crystal & symmetry & method & computed fundamental gap including spin–orbit effects [eV] \\
\hline
NbWMo & C2/m & r2SCAN meta-GGA & 0.00 \\
Rb2HgPtBr6 & Fm-3m & HSE06 hybrid DFT & 0.00 \\
Ta2Co2Ir & P4/mbm & r2SCAN meta-GGA & 0.00 \\
L12 AgAu3 & - & r2SCAN meta-GGA & 0.00 \\